Formula	Symmetry	Case	Method	Result
BaNb2O6	Pbam	interstitial O, in the growth that favours it most	r²SCAN with HSE06 band edges	formation energy with Fermi level at valence band top (charge +1) 1.40 eV; formation energy with Fermi level at valence band top (charge 0) 2.33 eV; formation energy with Fermi level at valence band top (charge -1) 4.67 eV; formation energy with Fermi level at valence band top (charge -2) 6.42 eV
CaVP2O7	P-1	-	r²SCAN+U	largest spin moment within a sphere 2.31 μB